Computed values

tetragonal Br4CuIn [I-4, no. 82]
functional: HSE
remark: doubtful: two programs disagree under PBEsol
cell volume (Z = 2): 421.6 Å³
volume per atom: 35.14 Å³

tetragonal HfSb2Se2Sr [P4mm, no. 99]
functional: WC
unit cell volume: 150.4 Å³
number of formula units Z: 1
volume per atom: 25.06 Å³